Within r2SCAN+rVV10 shifted to the HSE06 gap, Ba2AgP (R-3m, no. 166) is found to have a calculated absorption onset relative to the band gap of 0.15 eV, a photon energy hν at the 10 per micron onset of direct absorption of 1.79 eV, a direct optical absorption coefficient α at λ = 589 nm of 22 per μm and an ideal solar conversion efficiency of a 0.5 micron thick PV cell without phonon-assisted absorption of 27.5 %.
RaTe2 (C2/c) was studied in r2SCAN+rVV10 shifted to the HSE06 gap, where its calculated absorption onset relative to the band gap equals 0.25 eV, its photon energy hν at the 10 per micron onset of direct absorption equals 1.43 eV and its ideal solar conversion efficiency of a 0.5 micron thick PV cell without phonon-assisted absorption equals 25.8 %.